Simulation summary

At the DFT (PBEsol) level, Ag₂CuAuGa₈ (space group #139) shows a bulk elastic modulus of 78 GPa.